Calculated properties

SnNiTl2Te4 (I-42m) | revPBE (remark: another spin order may be lower) | net magnetic moment: 0.82 μB/formula unit
NbCrO4 (I-4m2) | PBE | magnetic moment per formula unit: 2.98 μB
corundum-type V2O3 | r²SCANh (remark: the magnetic order is undecided) | magnetic moment per formula unit: 0.00 μB
V5O12 (I-4) | r²SCAN (remark: the magnetic order is undecided) | magnetic moment: 1.00 μB per formula unit
ThBa2As2 (R-3m) | r²SCAN+rVV10 | total magnetic moment per formula unit: 0.00 μB
Ga5Au3Y2 (P-4m2) | r²SCAN | net magnetic moment: 0.00 μB/formula unit
FeVCrO4 (Imma) | r²SCAN (remark: another spin order may be lower) | total spin moment per formula unit: 0.92 μB
BeHf3N (Cmcm) | r²SCAN | total magnetic moment: 0.00 μB per formula unit